DFT results

[r²SCAN+rVV10 shifted to the HSE06 gap] lead ferrocyanide in P-3, no. 147: photon energy at which the direct absorption coefficient reaches 1 μm⁻¹ = 4.80 eV, theoretical absorption onset relative to the band gap = 0.05 eV, photon energy at which the direct absorption coefficient reaches 10 μm⁻¹ = 4.95 eV, direct optical absorption coefficient α at λ = 589 nm = 0.00 per μm, theoretical maximum power conversion efficiency of a 0.5 μm thick solar cell from direct absorption = 0.0 %
[r2SCAN meta-GGA] monopotassium phosphoramidate in P21/c, no. 14: bulk modulus = 33 GPa
[r²SCAN+rVV10] Sr2PuS4 in Pbam, no. 55: dNN(Pu–S) = 2.63 Å, dNN(Sr–S) = 2.96 Å
[r2SCAN meta-GGA] Y2WIr3 in P63/mmc, no. 194: plasma energy ħω_p = 3.88 eV, Fermi velocity vF (rms) = 3.69 ×10⁵ m/s, ρ0λ product = 13.1 ×10⁻¹⁶ Ω m², minimum plasma frequency = 3.05 eV, maximum plasma energy ħω_p = 5.14 eV, ρ × λ (best axis) = 7.81 ×10⁻¹⁶ Ω m²
[r²SCAN with spin–orbit coupling] Ag2Ti4O9 in C2/m, no. 12, p-type carriers: thermopower at 900 K for a doping level of 1e+18 cm⁻³ = 760 μV K⁻¹, thermopower at 900 K for a doping level of 1e+19 cm⁻³ = 562 μV K⁻¹, thermopower at 900 K for a doping level of 1e+20 cm⁻³ = 362 μV K⁻¹, thermopower at 900 K for a doping level of 1e+21 cm⁻³ = 157 μV K⁻¹
[r2SCAN meta-GGA] Na5Nd4Ge4O16F in I-4, no. 82 (remark: signs depend on the cell's orientation): piezoelectric matrix element d14 (strain-charge form) = -1.3 pC/N, piezoelectric matrix element d15 (strain-charge form) = -1.1 pC/N, piezoelectric matrix element d31 (strain-charge form) = -1.3 pC/N, piezoelectric matrix element d36 (strain-charge form) = -5.5 pC/N
[r2SCAN meta-GGA] LiCuO2 in C2/m: electron DOS effective mass = 2.2 mₑ, CB effective density of states at 300 K = 8e+19 cm⁻³, hole effective mass = 2.4 mₑ, density-of-states mass md* for holes = 6.2 mₑ, valence-band effective DOS at 300 K = 3.9e+20 cm⁻³, energy spacing of the two uppermost valence bands = 0.73 eV
[r2SCAN meta-GGA] Sc6AlTe2 in P-62m, no. 189: plasma energy ħω_p = 1.84 eV, Fermi velocity vF (rms) = 2.01 ×10⁵ m/s, ρ0λ product = 32.4 ×10⁻¹⁶ Ω m², minimum plasma frequency = 1.35 eV, maximum plasma energy ħω_p = 2.56 eV, ρ × λ (best axis) = 16.4 ×10⁻¹⁶ Ω m²
[SevenNet-0 (machine-learned potential)] Hf2Mo2CN3 in P4/mmm, no. 123: bulk modulus = 306 GPa
[r2SCAN meta-GGA] CuAu3In in Pmmn: N(EF) with SOC = 0.34 per eV per atom
[phonons at Γ and the response to a field (r²SCAN+rVV10)] Li2MgHfS4 in C2/m, temperature: 600, bands: hse06, carriers: electrons, doping: 19: ε_static as supplied to AMSET = 20.6, effective polar phonon energy = 45 meV
[r2SCAN meta-GGA] Y7Ni3 in P63mc: shear modulus = 16.6 GPa, tensile modulus = 45.2 GPa, Poisson ratio = 0.36, calculated density = 5.23 g/cm^3, hydrostatic bulk modulus = 54.7 GPa, universal anisotropy = 0.24